r2SCAN run on Ca3O2(SO4) in Cmc21 finished: average Bader charge of Ca = 1.57 e, average Bader charge of S = 4.06 e, average Bader charge of O = -1.46 e
r2SCAN+SOC run on Pd15PtCu4 in P4/mmm finished: spin-only saturation magnetization μ₀M_s = 0.10 T
r2SCAN run on Zr3Ti3CuSe2 in P-62m finished: cell volume per atom = 18 Å3/atom
SevenNet-0 (machine-learned potential) run on Cd5ZnSSe5 in P3m1, (0001) plane strained biaxially by -2% finished: cell volume per atom = 28 Å3/atom